First-principles data

| compound | space group | method | remark | result |
|---|---|---|---|---|
| Na2Pb3S4 | C2/m | optB86b-vdW | - | conventional cell volume 495.2 Å³; number of atoms in the cell 18; volume per atom 27.51 Å³ |
| Al4SbPAs2 | Pm | GFN1-xTB (tight binding) | - | unit-cell volume 178.4 Å³; number of formula units Z 1; volume per atom 22.31 Å³ |
| MgLa2 | Cmcm | r2SCAN meta-GGA | - | volume of the conventional unit cell (Z = 4) 406.8 Å³ |
| Ti4NbRu5 | P4/m | DFT (PBEsol) | - | cell volume V 144.0 Å³; number of atoms in the cell 10 |
| Zn6Sn3P8 | P-4m2 | r2SCAN meta-GGA | - | unit-cell volume 362.4 Å³; number of formula units Z 1; volume per atom 21.32 Å³ |
| Ta5Zn | P21/m | r2SCAN meta-GGA | - | volume of the conventional unit cell (Z = 10) 1046 Å³ |
| Ti2Sn3S4Se6 | P3m1 | rVV10 | - | cell volume (15 atoms) 360.9 Å³ |
| SiC7 | P-43m | Tersoff (force field) | - | unit cell volume 53.70 Å³; number of atoms in the cell 8; volume per atom 6.713 Å³ |
| TaNbC | P3m1 | BLYP+SOC | - | unit cell volume 43.76 Å³; number of atoms in the cell 3 |
| Al3SbAs2 | P3m1 | PET-MAD-S 1.6 (machine-learned potential) | - | cell volume (Z = 1) 150.3 Å³ |
| Fe5CoPdPt3 | Pmm2 | r2SCAN meta-GGA | - | unit cell volume 134.5 Å³; number of formula units Z 1 |
| delafossite copper scandium oxide | R-3m | PET-OMat-S (machine-learned potential) | - | unit-cell volume (hexagonal axes, 12 atoms) 156.7 Å³ |
| Ga3PAs2 | I-4m2 | r2SCAN+rVV10 | - | unit cell volume (12 atoms) 260.2 Å³ |
| Ag2NiGeS4 | I-4 | vdW-DF2 | - | unit cell volume 380.3 Å³; number of atoms in the cell 16 |
| B3AlAs2Bi2 | Cm | DFT (PBE) | - | unit cell volume (Z = 2) 313.8 Å³ |
| cubic CaVO3 | Pm-3m | DFT (PBEsol) | doubtful | unit-cell volume (Z = 1) 52.93 Å³ |
| Zr2TiCu | P42/mmc | r2SCAN meta-GGA | - | cell volume V 148.3 Å³; number of formula units Z 2; volume per atom 18.54 Å³ |
| Co2Sn3 | C2/m | DFT (PBEsol) | - | cell volume (Z = 6) 555.3 Å³ |
| TaNbN2 | Pmm2 | r2SCAN meta-GGA | - | unit cell volume 43.37 Å³; number of formula units Z 1 |
| layered perovskite Sr2MoO4 | I4/mmm | optB88-vdW | - | volume of the conventional unit cell 201.3 Å³; number of atoms in the cell 14 |
| Pb5Bi4 | C2/m | r2SCAN+rVV10 | - | unit cell volume 578.5 Å³; number of atoms in the cell 18 |
| MgZrSc5Sn | Amm2 | r2SCAN meta-GGA | - | volume of the unit cell (Z = 2) 371.0 Å³ |
| TiO(OH)2 (metatitanic acid) | Amm2 | r2SCAN+D4 | - | cell volume (Z = 2) 102.8 Å³ |
| Pd6AgBi | P4/mmm | DFT (PBEsol) | - | conventional cell volume (Z = 1) 127.0 Å³; volume per atom 15.88 Å³ |
| Sr3P2 (strontium phosphide) | C2/m | r2SCAN meta-GGA | - | volume of the conventional unit cell (30 atoms) 980.3 Å³ |
| SrO (strontium oxide) | P63/mmc | r2SCAN meta-GGA | - | cell volume 136.6 Å³; number of formula units Z 4 |
| Cu2GeTe3 (copper germanium telluride) | Cc | r2SCAN+rVV10 | - | unit cell volume (24 atoms) 633.1 Å³; volume per atom 26.38 Å³ |
| InGaSe2 | P4/mmm | optB88-vdW | - | volume of the unit cell 95.30 Å³; number of formula units Z 1 |
| Rb2KSc(BO3)2 | P-3m1 | r2SCAN meta-GGA | - | cell volume 168.0 Å³; number of formula units Z 1; volume per atom 14.00 Å³ |
| Ac4O4Br3Cl | I4mm | DFT (PBEsol) | - | unit cell volume 530.6 Å³; number of atoms in the cell 24 |
| Zr8Ga2BC | P422 | DFT-LDA | - | volume of the unit cell (Z = 1) 204.0 Å³; volume per atom 17.00 Å³ |
| beta-mercury sulfide | - | PET-MAD-S 1.6+D3(BJ) (machine-learned potential) | - | volume of the conventional unit cell (Z = 4) 205.7 Å³ |